DFT results

ordered Cs₀.₂₅Na₀.₇₅PaO₃ (Im3̄) by r²SCAN shifted to the HSE06 gap => onset of direct absorption at 10 per μm 5.69 eV, direct absorption at 589 nm 0.00 per μm, efficiency of an ideal solar cell 0.5 μm thick by direct absorption 0.0 %
double perovskite barium ytterbium niobate by r²SCAN shifted to the HSE06 gap => onset of direct absorption at 10 per μm 4.60 eV, direct absorption at 589 nm 0.00 per μm, efficiency of an ideal solar cell 0.5 μm thick by direct absorption 0.0 %
magnesium iron chromium oxide (MgFeCr₄O₈) (Cm) by r²SCAN+U shifted to the HSE06 gap => onset of direct absorption at 10 per μm 4.46 eV, direct absorption at 589 nm 0.00 per μm, efficiency of an ideal solar cell 0.5 μm thick by direct absorption 6.0 %
elpasolite Rb2NaYF6 (Fm-3m) by r²SCAN shifted to the HSE06 gap => onset of direct absorption at 10 per μm 9.89 eV, direct absorption at 589 nm 0.00 per μm, efficiency of an ideal solar cell 0.5 μm thick by direct absorption 0.0 %